Calculated properties

tetragonal potassium tetraperoxoniobate (No. 121); r²SCAN; high-frequency dielectric constant: 2.66; frequency of the softest optical mode at the Brillouin-zone center: 44 1/cm; max. Gamma-point phonon frequency (incl. LO/TO splitting): 911 1/cm; mean polar phonon frequency: 56 1/cm
triclinic Na₂Sr(CO₃)₂ (No. 1); r²SCAN; high-frequency dielectric constant: 2.37; frequency of the lowest-lying optical mode: 67 1/cm; max. Gamma-point phonon frequency (incl. LO/TO splitting): 1577 1/cm; Pekar factor 1/ε∞ − 1/ε_0: 0.276